GeLi2Mn2O5 (Cmc21) was studied in r2SCAN, where its density equals 4.00 g/cm^3, its energy above the convex hull of competing phases equals 69 meV/atom and its cohesive energy (E_coh) equals 4.76 eV per atom.
Within r2SCAN+U, Ca2CuO6Ru (P21/c) is found to have a calculated band gap of 0.11 eV.